DFT results

## Rh3MnAs4 (Pm)
r2SCAN results
total magnetic moment per atom: 0.4 μ_B/atom

## monoclinic Al1 Cu1 O8 W2 (P2/c)
r2SCAN results
E above hull: 37 meV atom⁻¹
E_coh per atom: 6.11 eV atom⁻¹
volumetric mass density: 7.82 g/cm^3
formation energy with SOC: -2.258 eV atom⁻¹

## orthorhombic Ga1 S2 Sc4 (Cmcm)
r2SCAN results
G: 49.3 GPa
E-modulus: 125 GPa
Poisson ratio (ν): 0.27
volumetric mass density: 3.80 g/cm^3
B: 90.5 GPa
universal anisotropy factor AU: 0.68

## cubic Mg2 Ni1 Zn1 (Fm3̄m)
r2SCAN results
total magnetic moment per atom: 0.0 μ_B/atom

## trigonal Ag1 As1 Ir1 O6 (P3̄1c)
r2SCAN results
Vzz at the O nucleus: -9.67 ×10²¹ V/m²
asymmetry parameter of the electric field gradient at O: 0.46
magnitude of e²qQ/h at the O site: 5.99 MHz
O NQR frequency ν_NQR (highest line): 1.73 MHz

## SiC (Pnnm), at 6 GPa
r2SCAN results
computed direct gap Eg,dir: 2.274 eV
expt.: SiC (cubic, F-43m) at ambient pressure: smallest direct gap = 6.0 eV (300 K)

## monoclinic Mg2 Rh1 Si2 (C2/m)
r2SCAN results
interband imaginary permittivity ε″ at 3 eV: 17
interband imaginary permittivity ε″ at 5 eV: 7.2

## InSb3S2Te4 (P1)
HISS results
average electron effective mass: 0.28 m₀